Compound; Space group; Functional; Result
Cs4CdZnSn2; C2/m, no. 12; r2SCAN; "unit cell volume 726.3 Å³; number of formula units Z 2"
AuCuF6; R-3, no. 148; PET-MAD-S 1.6 (machine-learned potential); unit-cell volume (hexagonal axes, 24 atoms) 324.9 Å³
Bi2O2Se; I4/mmm; r²SCAN0; unit-cell volume (Z = 2) 181.9 Å³
VWO5; Amm2; MACE-MPA-0 (machine-learned potential); "unit cell volume 187.0 Å³; number of formula units Z 2"
TiMoAl6; P4/mmm, no. 123; PET-OMAD-S (machine-learned potential); "unit-cell volume 120.8 Å³; number of atoms in the cell 8; volume per atom 15.10 Å³"
Bi2Te3-type In2Te3; R-3m, no. 166; PBE+D3(BJ); "cell volume V (hexagonal axes, Z = 3) 449.7 Å³; volume per atom 29.98 Å³"
SbNS; P2_1/c, no. 14; rev-vdW-DF2; "cell volume (Z = 4) 354.9 Å³; volume per atom 29.58 Å³"
mu-phase Ta7Ni6; -; MACE-MPA-0 (machine-learned potential); "unit cell volume (hexagonal axes) 570.6 Å³; number of atoms in the cell 39"